Computed values

- Co7Ni5 (Pmm2): EAM (force field) cell volume V (Z = 1) 132.6 Å³
- MgPtSn (P63mc): r2SCAN meta-GGA cell volume V 120.1 Å³, number of atoms in the cell 6
- Cu2ZnSnS4 (I-4): PET-OMat-S (machine-learned potential) cell volume V 325.5 Å³, number of formula units Z 2
- NiBe3Al2 (P63/mmc): r2SCAN meta-GGA cell volume V (Z = 2) 124.3 Å³, volume per atom 10.36 Å³
- LaTaOs4Ge3 (I4mm): r2SCAN meta-GGA cell volume V 307.8 Å³, number of formula units Z 2
- body-centered cubic Nb: MACE-MPA-0 (machine-learned potential) cell volume V 36.50 Å³, number of atoms in the cell 2
- CaAcGaO4 (I4mm): r2SCAN meta-GGA cell volume V 187.6 Å³, number of formula units Z 2
- BaGe5 (Imma): SevenNet-0 (machine-learned potential) cell volume V 583.9 Å³, number of atoms in the cell 24